Calculations on CaCu5-type YbNi5 with r2SCAN meta-GGA yield a volume of the conventional unit cell (6 atoms) of 78.84 Å³ and a volume per atom of 13.14 Å³.
Calculations on La3Pd4Pb4 (Immm) with HSE06 hybrid DFT yield a unit cell volume of 559.2 Å³ and a number of atoms in the cell of 22.